## Sn4S5Se3 in Pm, no. 6
vdW-DF-C09 results
remark: doubtful
CBM effective mass: 0.37 m_e

## α-moly disilicide in I4/mmm, no. 139
DFT (r2SCAN) results
molybdenum 4d density of states at the Fermi energy per eV per molybdenum atom: 0.14
silicon 3p density of states at the Fermi energy per eV per silicon atom: 0.031

## beta-trisilicon tetranitride, +3.38% [0001]/[1-100] shear strain
DD-RSH-CAM results
computed energy band gap: 6.99 eV
measured: unstrained Si3N4 (amorphous): band gap = 5.0 eV (approximate value)

## (100)-oriented Bi10O12(SeO4)3 surface in C2, no. 5, BiO-terminated, with O beneath, from the bulk band edges
DFT (r2SCAN) results
surface ionization potential (IP): 6.40 eV

## K2CaCuBr5 in Cmc21, no. 36
r2SCAN+rVV10 results
distance to the convex hull: 6 meV/atom
energy of cohesion: 3.47 eV atom⁻¹
mass density: 3.67 g/cm³

## CuAg2Au2Zn in Pmc21, no. 26
DFT (r2SCAN) results
N(EF) with SOC: 0.23 per eV per atom

## CaSn4Te5 in Immm, no. 71
r2SCAN+rVV10 results
mean atomic volume: 31.9 Å^3/atom

## TbB3O6 in Pbcn, at 600 K
DFT (r2SCAN) results
cubic-to-harmonic force ratio in percent at classical thermal displacements: 17
percentage share of four-phonon interactions in the scattering of heat-conducting phonons: 14
percent of lattice heat conduction due to interband phonon tunneling: 23

## SiGe5 in Imm2, no. 44
SevenNet-0 (machine-learned potential) results
remark: without LO-TO splitting
ω_max(Γ): 306 cm⁻¹

## TiNb3Se6 in P6322, no. 182
DFT (r2SCAN) results
volume magnetization μ0M: 0.056 T
spin polarisation P(EF): 76 %

## Zr3Rh2PdZnIn2 in Amm2
DFT (r2SCAN) results
⟨q_Bader⟩(Zr): 1.59 e
⟨q_Bader⟩(Rh): -1.64 e
⟨q_Bader⟩(Pd): -1.12 e
⟨q_Bader⟩(Zn): -0.18 e
⟨q_Bader⟩(In): -0.10 e

## Cr2SbTe6 in P-31m
DFT (r2SCAN) results
remark: not the ground state
enthalpy of formation: -0.25 eV atom⁻¹

## ZnTiW(PO4)3 in R3c, no. 161
r2SCAN+U results
P 3p PDOS per atom integrated over occupied states: 1.0
occupied P 3p band centre relative to the VBM: -7.88 eV
O 2p PDOS per atom integrated over occupied states: 5.0
occupied O 2p band centre relative to the VBM: -5.68 eV

## Ga4AsP3 in P-43m, no. 215, P on the Ga site
r2SCAN with HSE06 band edges results
number of unpaired electrons in the +2 charge state: 0.00
number of unpaired electrons in the +1 charge state: 1
number of unpaired electrons in the 0 charge state: 0.00
number of unpaired electrons in the -1 charge state: 1

## La2Si2O7 glass, Nb-for-La substitution, site average
hybrid DFT (HSE06) results
remark: this method missed its lab check; a learned potential made the glass
Et − EV, vertical transition 0 → +1: 2.60 eV
EC − Et, vertical transition 0 → +1: 3.23 eV
Et − EV, vertical transition -1 → 0: 3.46 eV
EC − Et, vertical transition -1 → 0: 2.37 eV

## Sc3RhPtGa3Ge in P-6, no. 174
DFT (r2SCAN) results
remark: metallic, and in good metals electrons carry most of the heat
ratio of bulk modulus to shear modulus: 2.25
longitudinal speed of sound: 5.04 km s⁻¹
S-wave velocity VS: 2.66 km s⁻¹
average elastic wave velocity vm: 2.98 km s⁻¹
ΘD: 343 K
amorphous limit of the lattice thermal conductivity: 0.86 W/mK

## Ba4Zr3S10 in I4/mmm
DFT-PBEsol results
hole eff. mass (directional harmonic avg.): 0.753 m_e

## Ga7AlSb8 in F-43m, no. 216
r2SCAN+rVV10 results
splitting of the top two valence bands: 0.00 eV

## KAgF6 in R-3m, no. 166, at 6 GPa
hybrid DFT (HSE06) results
computed energy band gap: 3.25 eV

## Ba6Sb3IBr2 in C2/m, no. 12
r2SCAN+rVV10 results
distance to the convex hull: 29 meV/atom
energy of cohesion: 3.93 eV atom⁻¹
mass density: 4.76 g/cm³
formation enthalpy with spin-orbit coupling: -1.746 eV atom⁻¹

## orthorhombic V3B4(001) deposited on cubic CdF2(110)
r2SCAN+rVV10 results
remark: this method failed a lab check: work of separation
work of separation (WoS): 2.55 J m-2

## NbTeF2 in P2/m, no. 10
r2SCAN+rVV10 results
mass density: 4.81 g/cm³
formation energy with respect to competing phases: 133 meV/atom
energy of cohesion: 4.88 eV atom⁻¹
DOS(EF): 0.31 per eV per atom

## Ge2C in I41/amd, no. 141
DFT (LDA) results
mean density of states in a window of roughly ±0.4 eV centred on EF: 0.166 states/eV per atom

## FePt3Mg2 in P4/mmm, no. 123
hybrid DFT (HSE06) results
net magnetization: 0.67 μB/atom

## aluminum orthotantalate in I41md, no. 109
DFT (r2SCAN) results
highest polar longitudinal optical phonon frequency: 857 cm⁻¹

## theta-Al2O3 in C2/m, interstitial Al, in the growth that favours it most
r2SCAN with HSE06 band edges results
remark: further charges may be stable
formation energy at the VBM for charge state +3: -7.20 eV
formation energy at the VBM for charge state +2: -2.56 eV
formation energy at the VBM for charge state +1: 1.95 eV

## L12 DyAl3
DFT-PBEsol results
mean density of states in a window of roughly ±0.2 eV centred on EF: 1.800 states/eV per atom
average electron speed at the Fermi level: 1.588 10⁵ m/s
spin polarisation near the Fermi level: -83.72 %
largest local spin magnetic moment μ_spin: 4.770 μ_B

## molybdenum sulfoselenide in P-6m2, no. 187
HSE06 + spin-orbit coupling results
600 K thermoelectric power (TEP) without doping: -201 μV/K
900 K thermoelectric power (TEP) without doping: -140 μV/K

## CuGeSe3 in P21/m, no. 11
r2SCAN+rVV10 results
visible transmittance T_vis at a film thickness of 10 nm: 56 %
width of the hyperbolic region: 0.74 eV
average interband contribution to Im(ε) in the 800–2500 nm range: 2.5

## MoTe3SeBr in P-1
r2SCAN+rVV10 results
Vzz at the Br nucleus: 25.5 ×10²¹ V/m²
quadrupole asymmetry parameter for bromine: 0.42
absolute value of the nuclear quadrupole coupling constant of bromine: 190 MHz
highest ν_NQR(Br): 97.9 MHz

## Cu4Ga3AlO8 in P-3m1, no. 164
hybrid DFT (HSE06) results
enthalpy of formation: -1.61 eV atom⁻¹

## Ta2Nb2AsN3 in Pmm2, no. 25, under biaxial strain of +0.8% in the (001) plane
DFT (r2SCAN) results
strain-induced change in total energy: 2.869 meV/atom
mean in-plane stress σ∥ (positive = tensile): 4.591 GPa